{"formula": "Ga4BiAs3 (gallium bismuth arsenide)", "sg": "Amm2", "xc": "r2SCAN+rVV10", "heat capacity at constant volume (50 K) [J/(mol K)]": 64.0, "heat capacity at constant volume (100 K) [J/(mol K)]": 127.2, "heat capacity at constant volume (200 K) [J/(mol K)]": 175.2, "heat capacity at constant volume (298 K) [J/(mol K)]": 188.0, "heat capacity at constant volume (600 K) [J/(mol K)]": 196.8, "heat capacity at constant volume (1000 K) [J/(mol K)]": 198.4}
{"formula": "V2(PO4)3", "sg": "P-1", "xc": "r2SCAN+U", "heat capacity at constant volume (50 K) [J/(mol K)]": 34, "heat capacity at constant volume (100 K) [J/(mol K)]": 97, "heat capacity at constant volume (200 K) [J/(mol K)]": 204, "heat capacity at constant volume (298 K) [J/(mol K)]": 270, "heat capacity at constant volume (600 K) [J/(mol K)]": 364, "heat capacity at constant volume (1000 K) [J/(mol K)]": 400}
{"formula": "GaS2 (gallium sulfide)", "sg": "P-1", "xc": "r2SCAN+rVV10", "heat capacity at constant volume (50 K) [J/(mol K)]": 18.6, "heat capacity at constant volume (100 K) [J/(mol K)]": 37.2, "heat capacity at constant volume (200 K) [J/(mol K)]": 58.2, "heat capacity at constant volume (298 K) [J/(mol K)]": 66.0, "heat capacity at constant volume (600 K) [J/(mol K)]": 72.3, "heat capacity at constant volume (1000 K) [J/(mol K)]": 73.8}
{"formula": "K2Sn2Si2O7", "sg": "P-3m1", "xc": "r²SCAN", "heat capacity at constant volume (50 K) [J/(mol K)]": 57, "heat capacity at constant volume (100 K) [J/(mol K)]": 124, "heat capacity at constant volume (200 K) [J/(mol K)]": 198, "heat capacity at constant volume (298 K) [J/(mol K)]": 239, "heat capacity at constant volume (600 K) [J/(mol K)]": 292, "heat capacity at constant volume (1000 K) [J/(mol K)]": 312}